formula	symmetry	theory	remark	result
Fe3Ti2O8	Cmc21	r2SCAN+U	-	cell volume V (Z = 4) 573.0 Å³
Al$_{4}$AsP$_{3}$	P6$_{3}$mc	PBEsol	-	cell volume V (16 atoms) 336.7 Å³
NbMoAs2S4	P2/m	r2SCAN	-	cell volume V (16 atoms) 333.1 Å³
WCr2	Fd-3m	r2SCAN	-	cell volume V 309.6 Å³; number of atoms in the cell 24
TiV$_{2}$RuP$_{4}$	P2$_{1}$2$_{1}$2	r2SCAN	-	cell volume V (16 atoms) 228.8 Å³
Ti2Ag	P63/mmc	r2SCAN	doubtful	cell volume V 105.2 Å³; number of atoms in the cell 6
RbLi2SeCl	I4mm	PET-OMAD-S (machine-learned potential)	-	cell volume V (Z = 2) 235.6 Å³
CaMgTl$_{2}$Cl$_{6}$	R-3	GAM	-	cell volume V (hexagonal axes) 851.9 Å³; number of formula units Z 3